Simulation summary

KGdP4O12 [C2/c], at 300 K | r2SCAN | lattice thermal conductivity (a) 1.4 W/(m K) | lattice thermal conductivity (b) 1.1 W/(m K) | lattice thermal conductivity (c) 1.1 W/(m K)
trigonal Sr2TeI2 [P-3m1], at 300 kelvin | r2SCAN+rVV10 | lattice thermal conductivity (a) 2.6 W/(m K) | lattice thermal conductivity (b) 2.6 W/(m K) | lattice thermal conductivity (c) 0.65 W/(m K)
monoclinic SrCaYRuO6 [Pc], at 600 kelvin | r2SCAN | lattice thermal conductivity (a) 1.7 W/(m K) | lattice thermal conductivity (b) 1.7 W/(m K) | lattice thermal conductivity (c) 1.6 W/(m K)
monoclinic BaSnTe2 [P21/c], at 300 kelvin | r2SCAN+rVV10 | lattice thermal conductivity (a) 1.0 W/(m K) | lattice thermal conductivity (b) 0.58 W/(m K) | lattice thermal conductivity (c) 1.3 W/(m K)
monoclinic Cu2HfTe3 [C2/m], at 300 kelvin | r2SCAN | lattice thermal conductivity (a) 2.1 W/(m K) | lattice thermal conductivity (b) 3.5 W/(m K) | lattice thermal conductivity (c) 1.6 W/(m K)
monoclinic MgP4 (magnesium tetraphosphide) [P21/c], at 300 kelvin | r2SCAN | lattice thermal conductivity (a) 6.7 W/(m K) | lattice thermal conductivity (b) 7.8 W/(m K) | lattice thermal conductivity (c) 8.8 W/(m K)
hexagonal WMoTe3Se [P-6m2], at 300 kelvin | r2SCAN+rVV10 | lattice thermal conductivity (a) 31 W/(m K) | lattice thermal conductivity (b) 31 W/(m K) | lattice thermal conductivity (c) 1.4 W/(m K)
rhombohedral Sc2SiS [R-3m], at 600 kelvin | r2SCAN (remark: metallic, and in good metals electrons carry most of the heat; the lattice part leaves out scattering by electrons, so may be too high) | lattice thermal conductivity (a) 7.0 W/(m K) | lattice thermal conductivity (b) 7.0 W/(m K) | lattice thermal conductivity (c) 7.2 W/(m K)